First-principles data

When orthorhombic Rb3AuSi4 (space group Pmmn, orthorhombic) (at 300 K) is calculated with DFT (r2SCAN), the lattice thermal conductivity (a) is 0.57 W/(m K), the lattice thermal conductivity (b) is 0.44 W/(m K) and the lattice thermal conductivity (c) is 0.88 W/(m K).